Simulation summary

* BaLaGa3O7 (space group Cmm2): DFT (r2SCAN) second-order elastic constant C44 30.3 GPa, second-order elastic constant C55 45.8 GPa, second-order elastic constant C66 44.1 GPa
* W4Cr9 (space group R-3m): DFT (r2SCAN) second-order elastic constant C11 413 GPa, second-order elastic constant C12 220 GPa, second-order elastic constant C13 164 GPa, second-order elastic constant C33 461 GPa, second-order elastic constant C44 97.5 GPa, second-order elastic constant C14 14.0 GPa
* C16H10CdN6S2 (space group P-1): r2SCAN+rVV10 second-order elastic constant C11 63.7 GPa, second-order elastic constant C12 26.7 GPa, second-order elastic constant C13 14.0 GPa, second-order elastic constant C22 22.5 GPa, second-order elastic constant C23 12.1 GPa, second-order elastic constant C33 45.9 GPa
* FeTiTe3 (space group P21/m): r2SCAN+rVV10 second-order elastic constant C44 21.1 GPa, second-order elastic constant C55 14.4 GPa, second-order elastic constant C66 10.5 GPa, second-order elastic constant C15 -1.2 GPa, second-order elastic constant C25 0.5 GPa, second-order elastic constant C35 -10.2 GPa